| formula | symmetry | case | method | remark | result |
|---|---|---|---|---|---|
| K2BiAuCl6 | P1 | - | r2SCAN+rVV10 | - | mean Bader effective charge QB of K 0.87 e; mean Bader effective charge QB of Bi 1.72 e; mean Bader effective charge QB of Au 0.33 e; mean Bader effective charge QB of Cl -0.63 e |
| La2CrVS6 | P21/c | - | r2SCAN meta-GGA | - | formation energy from the elements -1.82 eV/atom |
| Rb2SCl6 | Fm-3m | - | PET-MAD-S 1.6 (machine-learned potential) | - | polycrystalline longitudinal sound velocity 3.073 km/s; isotropic aggregate VS 1.771 km/s; Debye temperature derived from elastic moduli 194.4 K |
| Mo5B3 | I4/mcm | - | anisotropic Eliashberg theory in r2SCAN | - | anisotropic Eliashberg Tc with the r2SCAN functional (incl. SOC correction, if any) 6.9 K |
| RbAg2Br4 | P42/mmc | - | r2SCAN+rVV10 | - | imaginary part of the interband dielectric function at 3 eV 0.24; imaginary part of the interband dielectric function at 5 eV 0.81 |
| Ba(O2)2 (barium superoxide) | P-1 | - | PBE0, of the electrons alone, at long wavelengths | - | birefringence Δn 0.098; refractive index n 1.579 |
| Au4InSn2Bi | I4/mmm | 119Sn Mössbauer parameters | r2SCAN meta-GGA | - | Sn isomer shift relative to CaSnO3 or SnO2 2.45 mm/s; quadrupole splitting (QS) at the Sn site 0.18 mm/s; tin electric field gradient (Vzz) -2.14 ×10²¹ V/m²; asymmetry parameter η of the Sn EFG tensor 0.00 |
| Cu2Zn3(AsO4)4 | P1 | - | AMSET without the carriers' screening of phonons (r2SCAN's bands fitted to HSE06's, with spin-orbit coupling) | - | fraction of electron scattering due to polar phonons in the pure crystal at 900 K 81 %; thermoelectric power factor (PF) anisotropy ratio, best/worst axis, with electron doping optimised for the best axis (AMSET, T = 900 K) 35.9; AMSET power factor at 900 K and optimal electron doping along the most favourable axis 0.8 μW/(cm K²); electrical conductivity at an electron concentration of 10¹⁹ cm⁻³ and 900 K (AMSET) 0.00 S/cm; AMSET-calculated mobility at 900 K for an electron concentration of 10¹⁹ cm⁻³ 0.0 cm2/V·s |
| Ag2CdGeTe2Se2 | C2 | N-on-Se substitution (N_Se), defect formation energy minimized over growth conditions | r2SCAN+rVV10 with HSE06 band edges | - | defect formation energy at mid-gap 2.95 eV |
| BaPbTi3O8 | Cm | - | r2SCAN meta-GGA | doubtful: the cell and its end members may not have kept one structure | mixing enthalpy with respect to C2/m Pb2Ti3O8 and C2/m Ba2Ti3O8 -12.96 meV/atom |
| TlGaSe2 (thallium gallium diselenide) | I4/mcm | holes | r2SCAN with spin–orbit coupling | The undoped crystal's own electrons and holes change the coefficient by 10 μV/K or more up to 10¹⁸ per cm³ at 600 K and up to 10¹⁹ at 900 K, and the second set's often at heavier doping and lower temperature too. Those values hang on the gap, and on giving electrons and holes the same relaxation time. r2SCAN usually makes a gap too narrow. HSE06 gives these bands a gap of 0.73 eV | largest ratio of power factor to scattering time at room temperature 6.3 ×10¹⁰ W/(m K² s); largest ratio of power factor to scattering time at 600 K 14 ×10¹⁰ W/(m K² s); largest ratio of power factor to scattering time at 900 K 22 ×10¹⁰ W/(m K² s) |
| C10H8CdN2O2S2 | P21/c | - | r2SCAN+rVV10 | without LO-TO splitting | highest-frequency Γ mode without LO–TO splitting 3233 cm-1 |